r2SCAN+rVV10 gives bismuth sesquioxide [C2/c, #15] a magnetic moment of 0.00 μB per formula unit.
DFT (r2SCAN) predicts that InPbLiO4 [Imma, #74] has a total spin moment per formula unit of 0.00 μB.
r2SCAN+rVV10 predicts that Sr3P2O [P4/mbm, #127] has a net moment per formula unit of 0.00 μB.
DFT (r2SCAN) predicts that TaZrN [P4/nmm, #129] has a total spin moment per formula unit of 0.00 μB.
DFT (r2SCAN) gives CuRhRaH6 [R3m, #160] a total spin moment of 0.00 μB per formula unit.
DFT (r2SCAN) gives Th2N2Te [I4/mmm, #139] a total magnetic moment of 0.00 μB/formula unit.
hybrid DFT (HSE06) predicts that W4CrNbCN5 [Pm, #6] (remark: another spin order may be lower) has a total magnetization per formula unit of 2.56 μB.
DFT (r2SCAN) gives Ta3O7F [Cmmm] a magnetic moment of 0.00 μB per formula unit.